Crystal, Space group, Theory, Remark, Result
Th2S3-type Ti2O3, Pnma, r2SCAN+U, -, total spin moment per formula unit 0.00 μB
ZrVGe, I4/mmm, DFT (r2SCAN), -, total spin moment 0.00 μB per formula unit
yttrium indium oxide, "R-3, #148", hybrid DFT (HSE06), -, magnetic moment 0.00 μB per formula unit
ScVTa2O8, "P2, #3", r2SCAN+SOC, another spin order may be lower, magnetic moment 2.00 μB per formula unit
CsOH, Cmc21, r2SCAN+rVV10, -, net magnetic moment 0.00 μB/formula unit
RaB2O4, "R3c, #161", r2SCAN+rVV10, -, net magnetic moment 0.00 μB per formula unit
Sc7ZrO4, R3m, DFT (r2SCAN), -, net moment 0.00 μB/formula unit
Sr2CuSO6, I4/m, DFT (r2SCAN), another spin order may be lower, net magnetic moment 1.0 μB per formula unit